Compound	Symmetry	Functional	Result
Pt	-	r²SCAN+D3(BJ)	cell volume (4 atoms) 60.28 Å³
rhombohedral Ba2EuSbO6	#148	DFT-r2SCAN	cell volume (hexagonal axes, 30 atoms) 462.0 Å³; volume per atom 15.40 Å³